Calculated properties

Task: estimate the r²SCAN shifted to the HSE06 gap result for TcMg2CaN4 (Pmn21, #31).
Answer: computed absorption edge offset above E_g 0.01 eV, absorption threshold for vertical transitions at α = 10 μm⁻¹ 1.43 eV, coefficient of direct absorption for 589 nm light 2.8 per μm and η_max of an ideal 0.5 μm thick solar cell (direct transitions only) 30.5 %

Q: What does r²SCAN+rVV10 shifted to the HSE06 gap give for EuPb3I8 (R-3m, #166)?
A: The computed absorption edge offset above E_g is 0.57 eV, the absorption threshold for vertical transitions at α = 10 μm⁻¹ is 5.09 eV, the coefficient of direct absorption for 589 nm light is 0.00 per μm and the η_max of an ideal 0.5 μm thick solar cell (direct transitions only) is 6.2 %.

Q: What does r²SCAN shifted to the HSE06 gap give for trechmannite (AgAsS2)?
A: The computed absorption edge offset above E_g is 0.15 eV, the absorption threshold for vertical transitions at α = 10 μm⁻¹ is 3.01 eV, the coefficient of direct absorption for 589 nm light is 0.00 per μm and the η_max of an ideal 0.5 μm thick solar cell (direct transitions only) is 11.3 %.

Task: estimate the r²SCAN+U shifted to the HSE06 gap result for Sr2VMoO6 (Fmm2).
Answer: computed absorption edge offset above E_g 0.35 eV, absorption threshold for vertical transitions at α = 10 μm⁻¹ 1.51 eV, coefficient of direct absorption for 589 nm light 54 per μm and η_max of an ideal 0.5 μm thick solar cell (direct transitions only) 23.4 %